SevenNet-0 (machine-learned potential) predicts that Cd5MnPt6 (Immm) has a conventional cell volume (24 atoms) of 409.2 Å³.
SevenNet-0 (machine-learned potential) predicts that monoclinic Al4GeO8 (C2/m) has a conventional cell volume of 265.3 Å³ and a number of formula units Z of 2.
PET-OMAD-S (machine-learned potential) gives triclinic MgCu2SiS2TeSe (P1) a conventional cell volume (8 atoms) of 168.1 Å³.
PET-OMAD-S+D3(BJ) (machine-learned potential) gives orthorhombic hafnium(IV) nitride (Hf3N4) (Pnma) a conventional cell volume of 325.0 Å³ and a number of formula units Z of 4.
GGA-PBEsol gives tetragonal NdRhIn5 (P4/mmm) a conventional cell volume of 160.0 Å³, a number of formula units Z of 1 and a volume per atom of 22.85 Å³.
r²SCAN predicts that orthorhombic Cu2PtGa (Pmmn) has a conventional cell volume of 105.0 Å³, a number of formula units Z of 2 and a volume per atom of 13.12 Å³.
SevenNet-0 (machine-learned potential) predicts that HfTiO4 (Pc) has a conventional cell volume (12 atoms) of 132.5 Å³ and a volume per atom of 11.04 Å³.
HSE06+D3 predicts that tetragonal TlInTe2 (I4/mcm) has a conventional cell volume of 491.4 Å³ and a number of formula units Z of 4.
r²SCAN gives trigonal CsKSeO3 (P-3m1) a conventional cell volume of 253.2 Å³ and a number of formula units Z of 2.
r²SCAN predicts that rhombohedral EuCu5In (R-3m) has a conventional cell volume (hexagonal axes) of 664.4 Å³ and a number of formula units Z of 6.
GGA-PBEsol predicts that monoclinic Pb4SnTe4S (C2/m) has a conventional cell volume of 625.2 Å³, a number of atoms in the cell of 20 and a volume per atom of 31.26 Å³.
rigid-ion Morse (force field) predicts that orthorhombic BaSrZrTiO6 (Pmmm) has a conventional cell volume (10 atoms) of 134.9 Å³ and a volume per atom of 13.49 Å³.
r²SCAN predicts that cubic Li2NaPb (Fm-3m) has a conventional cell volume (16 atoms) of 341.4 Å³ and a volume per atom of 21.34 Å³.
BLYP+U gives triclinic ordered MnAs2.5P1.5 (P1) a conventional cell volume (10 atoms) of 191.2 Å³.
LDA predicts that W (Im-3m) has a conventional cell volume (2 atoms) of 30.71 Å³.
GGA-PBEsol predicts that ZrSc5AlAs2 (Amm2) has a conventional cell volume of 363.7 Å³ and a number of formula units Z of 2.